Ba2NbO6Tl (space group R-3), neutral Ba monovacancy, 40-atom cell, from the pure elements | DFT-PBEsol | energy of formation: 9.05 eV
Mg5Pd6Si (space group Cmmm) | DFT (r2SCAN) | electric field gradient Vzz at Si: -0.90 ×10²¹ V/m² | η of the EFG at Si: 0.59